Calculated properties

## P2Se2S (C2)
derived from perturbation theory for the dielectric response (r²SCAN) results
in-plane birefringence: 0.336